Computed values

formula & symmetry & theory & result \\
\hline
Sr-Pd-Cu-Ga compound Sr$_2$PdCu$_3$Ga$_4$ & P$\bar{4}$m2, No. 115 & DFT (r2SCAN) & free-carrier plasma frequency 5.36 eV; rms electron group velocity at E$_F$ 6.51 ×10⁵ m/s; resistivity–mean free path product (ρλ) 12.0 ×10⁻¹⁶ Ω m²; min. plasma freq. 4.03 eV; maximum plasma frequency 5.92 eV; ρλ product along the best axis 9.68 ×10⁻¹⁶ Ω m² \\
La-Rh-In compound La$_5$Rh$_3$In$_2$ & I2$_1$3, No. 199 & DFT (r2SCAN) & free-carrier plasma frequency 1.73 eV; rms electron group velocity at E$_F$ 1.67 ×10⁵ m/s; resistivity–mean free path product (ρλ) 30.6 ×10⁻¹⁶ Ω m² \\